Within PBEsol, the rubidium beryllium chloride RbBeCl$_{3}$ [Cmc2$_{1}$] is found to have a cell volume V of 539.1 Å³ and a number of formula units Z of 4.